Calculated properties

r2SCAN predicts that V11Mo (Immm) has a volume scaling exponent of the magnetic moment of 13.9.
r²SCAN with HSE06 band edges gives O on P's site in chalcopyrite MgSiP2 (I-42d) (in the growth that favours it most) a formation energy for EF in the middle of the band gap of 2.20 eV.
HSE06 gives BaMnPF (P4/nmm) a computed minimum vertical gap between the valence and conduction bands of 1.92 eV.
r2SCAN predicts that the (100) face of Ca3Ag4Ge4 (Immm) (outermost layer Ca3Ag4Ge4, subsurface Ca3Ag4Ge4) has an E_surf of 1.1 J m⁻².
HSE12s predicts that a (010) thin film of Mg5CdS6 (about 11 Å thick ({110} on the underlying cubic axes)) has a computed bandgap energy of 2.4 eV.
r²SCAN+rVV10 predicts that melt-quenched amorphous (Al2O3)0.675(HfO2)0.246(La2O3)0.079 (remark: a learned potential made the glass) has a mass density of 4.602 g/cm3, a Young's modulus E of 141.157 GPa, an average cation coordination number of 5.038, an average nearest-neighbor bond length of 1.951 Å and a formation energy per atom (E_form) of -3.351 eV per atom.
r²SCAN+DMFT at 600 K gives BaRu2O8 (C2/m) a sensitivity of the electrical resistivity to a factor-of-ten decrease in the assumed scattering rate of 44 %, a paramagnetic DMFT electronic thermal conductivity at 600 K of 1.7 W/m-K and a paramagnetic PF (DMFT, 600 K) of 2.2 μW/(cm K²).
HISS predicts that Cu2InAlS4 (I-42m) (-4.5% uniaxial strain along [001]) has a frequency of the lowest Γ-point optical mode (negative values denote imaginary frequencies) of 79.40 cm⁻¹.
r²SCAN+U gives Sr2NiRuO6 (Fm-3m) an unscreened Drude ħω_p of 1.77 eV, a lowest bulk plasmon energy of 0.71 eV, a width of the transparency window above the plasmon of 0.66 eV, a solar-weighted absorptance of an optically thick sample of 73 %, a visible transmittance T_vis at a film thickness of 10 nm of 43 % and a mean imaginary dielectric constant ε₂ due to interband transitions at wavelengths of 800 to 2500 nm of 0.83.
r2SCAN predicts that MgZn3W4O16 (P2) has a computed bandgap energy of 3.4 eV.
HSE06 predicts that the (10-10) face of Ba6Y2Ti4O17 (P63/mmc) (outermost layer Ba2O4 (out of Ba4Ti4O6), subsurface 2 O, Ba2Ti4O2 (out of Ba4Ti4O6) and 8 O, from the bulk band edges) has an E_vac − E_VBM of 6.5 eV.
BEEF-vdW predicts that a neutral Ag interstitial in Ba2Ag4BiAs3 (P-4m2) (30-atom cell, from the pure elements) (remark: doubtful: it includes the strain energy of another functional's geometry) has an energy of formation of 1.6 eV.
SevenNet-l3i5+D3(BJ) (machine-learned potential) predicts that MgAg2F12 (P-4m2) (remark: doubtful: it relaxed to a cell whose proportions differ from the given one's by over 8%) has a volume of 18 Å³/atom.
r2SCAN predicts that Mg5Zr (P4/mmm) has a per-atom electron population of the occupied Zr(4d) states of 3.6 and a centre of gravity of the occupied Zr 4d states with respect to the Fermi energy of -1.09 eV.
r2SCAN gives Hf2Ti2O (P4/mmm) (+2% uniaxial strain along [110]) a N(E) within ~0.2 eV of EF of 0.698 states/eV per atom, an E_strained − E_unstrained of 4.331 meV atom⁻¹ and a longitudinal stress in uniaxial tension (+) or compression (−) of 4.363 GPa.
DD-RSH-CAM predicts that a H interstitial defect in Hf3GeO8 (I-42m) (remark: further charges may be stable) has an ε(1+/1−) − Ev of 5.05 eV and an Ec − ε(1+/1−) of 2.45 eV.
r2SCAN gives TbVB4 (Pbam) an E_f of -0.8 eV per atom.
r2SCAN gives Hg incorporated on the Al sublattice in cubic titanium trialuminide (1 in 24) an energy of substitution of 0.6 eV.
r²SCAN+rVV10 gives Y3InO (Ama2) a DOS(EF) of 0.38 per eV per atom.
r2SCAN gives AgCu2F6 (C2/m) (at 300 K) a lattice thermal conductivity κL of 2.3 W/m-K, a lattice contribution to thermal conductivity in the isotopically pure limit of 2.3 W/m-K, a polycrystalline lattice thermal conductivity (100 nm grain size) of 2.0 W/m-K, a thermal diffusivity of the lattice of 0.79 mm²/s, a constant-volume heat capacity of 2.86 MJ/(m³ K) and a heat-capacity-weighted phonon–phonon linewidth in per cent of frequency of 6.4.
LDA predicts that BiSF (P63mc) (remark: doubtful: it includes the strain energy of another functional's geometry) has an energy per atom referenced to the Pnma structure of 61.77 meV atom⁻¹.
r2SCAN predicts that AgCuHgF6 (P42nm) has a m*_DOS (electrons) of 1.2 mₑ, an effective density of states at the conduction band edge at room temperature of 3.3e+19 per cm³, a gap to the next-higher conduction band in the same spin channel of 0.00 eV, a separation between the spin-up and spin-down conduction band minima of 1.29 eV, a hole mass of 9.4 mₑ and a hole DOS mass mdh of 14 mₑ.
r²SCAN+rVV10 predicts that PdZr6Cl15 (Im-3m) has an interband imaginary permittivity ε″ at 3 eV of 4.7 and an interband imaginary permittivity ε″ at 5 eV of 6.5.
r2SCAN gives the (110) face of chalcopyrite CaGeN2 an E_vac − E_VBM of 4.6 eV.
r2SCAN predicts that Mg2MnIr5B2 (P4/mbm) has a rigidity modulus of 115 GPa, an elastic modulus of 294 GPa, a Poisson ratio (ν) of 0.28, a ρ of 14 g/cm3, a bulk modulus B of 221 GPa and a universal anisotropy factor AU of 0.24.
MACE-MPA-0 (machine-learned potential) gives LiNaNb2O6 (Pmm2) a frequency of the lowest Γ-point optical mode (negative values denote imaginary frequencies) of 79.02 cm⁻¹.
r²SCAN+rVV10 gives ZrTi2S3Se3 (P3m1) a computed bandgap energy of 0.2 eV.
r²SCAN+rVV10 with HSE06 band edges predicts that cubic TaC (100)/NaCl-type KH (100) (remark: this method failed a lab check: a barrier's change between two metals on one substrate) has a barrier height ΦBn of 1.29 eV and a barrier height ΦBp of 3.22 eV.
r²SCAN with HSE06 band edges gives Zn on the Dy site in Dy2ZnS4 (Pnma) (site 4a at 0 0 0, in the growth that favours it most) an E_form at the VBM (q = +3) of 0.23 eV, an E_form at the VBM (q = +2) of 0.91 eV, an E_form at the VBM (q = +1) of 1.56 eV, an E_form at the VBM (q = 0) of 1.89 eV and an E_form at the VBM (q = -1) of 2.57 eV.
r2SCAN gives Na2Li2TcO4 (C2/m) an E_hull of 21 meV atom⁻¹, a cohesive energy of 4.40 eV per atom and a ρ of 3.65 g/cm3.
r2SCAN predicts that Mg2Pd2Au (C2/m) has a DOS at EF with SOC of 0.32 per eV per atom.
revTPSS gives CaInGe (P3m1) (on the lattice of BaInGe) a computed bandgap energy of 0.0 eV.